Calculated properties

Formula, Symmetry, Functional, Remark, Result
orthorhombic PtRhY, "Imma, #74", r2SCAN meta-GGA, -, states at the Fermi level 0.77 per eV per atom
YAu2Sb, R3m, r2SCAN meta-GGA, -, states at the Fermi level per eV per atom of its element (Y 4d) 0.32; states at the Fermi level per eV per atom of its element (Au 5d) 0.041; states at the Fermi level per eV per atom of its element (Sb 5s) 0.016; states at the Fermi level per eV per atom of its element (Sb 5p) 0.19
film of cubic sodium fluoride (100) on chalcopyrite silver indium telluride (001), -, r²SCAN+rVV10, -, work of separation 0.128 J/m²; shortest distance across 2.90 Å; interface dipole -0.486 eV
a-Ge9As18Te73, -, r²SCAN with HSE06's shift, "a learned potential made the glass; this method failed a lab check: Tauc gap, between like materials", theoretical Tauc gap 0.671 eV